{"compound": "C6H6Br3N", "space_group": "P2_1/m", "method": "r²SCAN+rVV10", "cell volume V [Å³]": 436.8, "number of formula units Z": 2, "volume per atom [Å³]": 13.65}
{"compound": "Sn2BO3Br", "space_group": "P321", "method": "LAK", "cell volume V (Z = 1) [Å³]": 142.7}
{"compound": "In6BAs7", "space_group": "R3m", "method": "DFT-PBE", "volume of the unit cell (hexagonal axes, 42 atoms) [Å³]": 1153, "volume per atom [Å³]": 27.46}
{"compound": "AlPt2Ca2", "space_group": "Immm", "method": "DFT (r2SCAN)", "cell volume V [Å³]": 212.9, "number of formula units Z": 2, "volume per atom [Å³]": 21.29}
{"compound": "wurtzite AlSb", "space_group": "P63mc", "method": "DFT (LDA)", "volume of the unit cell (4 atoms) [Å³]": 113.7}
{"compound": "InSc3N4", "space_group": "Pm-3m", "method": "LAK", "cell volume (8 atoms) [Å³]": 96.27}
{"compound": "CaLaSi", "space_group": "P63/mmc", "method": "DFT (r2SCAN)", "cell volume V [Å³]": 163.4, "number of formula units Z": 2}
{"compound": "MgWN2", "space_group": "P63mc", "method": "r²SCAN+SOC", "volume of the conventional unit cell [Å³]": 86.52, "number of formula units Z": 2, "volume per atom [Å³]": 10.82}
{"compound": "SrSnTe2", "space_group": "C2/m", "method": "DFT (r2SCAN)", "unit cell volume [Å³]": 565.4, "number of atoms in the cell": 16}
{"compound": "RuZrSi", "space_group": "Pnma", "method": "MACE-MPA-0 (machine-learned potential)", "unit cell volume (Z = 4) [Å³]": 197.5}
{"compound": "SiSe2", "space_group": "P-4m2", "method": "HSE06+D3", "conventional cell volume [Å³]": 76.80, "number of formula units Z": 1, "volume per atom [Å³]": 25.60}
{"compound": "AcRh2Ge2", "space_group": "P4/nmm", "method": "DFT (r2SCAN)", "unit cell volume (Z = 2) [Å³]": 194.5}
{"compound": "Si3Ge2Sn", "space_group": "P3m1", "method": "GFN1-xTB (tight binding)", "unit cell volume (Z = 1) [Å³]": 144.7}
{"compound": "Pd2Ge3", "space_group": "Pnma", "method": "DFT (r2SCAN)", "volume of the unit cell (Z = 4) [Å³]": 344.5, "volume per atom [Å³]": 17.22}
{"compound": "GeSi2N4", "space_group": "P2_1/m", "method": "DFT-PBE", "volume of the conventional unit cell [Å³]": 159.6, "number of atoms in the cell": 14}
{"compound": "Ag2Pd5Cr", "space_group": "I4/mmm", "method": "DFT (r2SCAN)", "unit cell volume (16 atoms) [Å³]": 245.9, "volume per atom [Å³]": 15.37}
{"compound": "Mo6C5", "space_group": "C2/m", "method": "MACE-MPA-0 (machine-learned potential)", "unit cell volume (22 atoms) [Å³]": 251.8}
{"compound": "TaNbRuCu", "space_group": "P2/m", "method": "DFT (LDA)", "unit cell volume [Å³]": 59.29, "number of formula units Z": 1}
{"compound": "CrRu4", "space_group": "R-3m", "method": "DFT (r2SCAN)", "conventional cell volume (hexagonal axes) [Å³]": 202.3, "number of formula units Z": 3, "volume per atom [Å³]": 13.49}
{"compound": "aluminium phosphide", "space_group": "I-4m2", "method": "DFT-PBEsol", "cell volume V [Å³]": 81.72, "number of formula units Z": 2}
{"compound": "RuCoNi2Si8", "space_group": "R-3m", "method": "GFN1-xTB (tight binding)", "conventional cell volume (hexagonal axes) [Å³]": 536.9, "number of formula units Z": 3, "volume per atom [Å³]": 14.91}
{"compound": "Sn2Ge5Si", "space_group": "P3m1", "method": "DFT-PBEsol", "volume of the unit cell (8 atoms) [Å³]": 202.6}
{"compound": "rock-salt lithium bromide", "method": "PBE+D3(BJ)", "conventional cell volume (8 atoms) [Å³]": 158.4}
{"compound": "AgZn(SeO4)2", "space_group": "C2/m", "method": "DFT (r2SCAN)", "unit cell volume [Å³]": 318.5, "number of formula units Z": 2}
{"compound": "SiS2F12", "space_group": "P-3", "method": "r²SCAN+rVV10", "volume of the unit cell [Å³]": 202.7, "number of formula units Z": 1}
{"compound": "antimony triselenide", "space_group": "P2_1/m", "method": "PET-MAD-S 1.6 (machine-learned potential)", "remark": "doubtful: it relaxed to a cell whose proportions differ from the given one's by over 8%", "conventional cell volume [Å³]": 299.7, "number of formula units Z": 2}
{"compound": "NbCu3Se2S2", "space_group": "Cmm2", "method": "DFT (r2SCAN)", "volume of the unit cell [Å³]": 345.8, "number of atoms in the cell": 16, "volume per atom [Å³]": 21.61}
{"compound": "AgScC", "space_group": "P4/mmm", "method": "DFT (r2SCAN)", "unit cell volume (9 atoms) [Å³]": 132.0}
{"compound": "AuVTi2", "space_group": "P4/mmm", "method": "PET-OMat-S (machine-learned potential)", "unit cell volume (4 atoms) [Å³]": 64.15}
{"compound": "TiAl3-type Ga3Nb", "method": "DFT-PBE", "unit cell volume [Å³]": 128.9, "number of formula units Z": 2}
{"compound": "Ge2Si9C", "space_group": "P3m1", "method": "SevenNet-0 (machine-learned potential)", "unit cell volume (12 atoms) [Å³]": 231.2}
{"compound": "Cu2Li4SbAsS8", "space_group": "P-4", "method": "DFT (r2SCAN)", "cell volume (Z = 1) [Å³]": 324.0}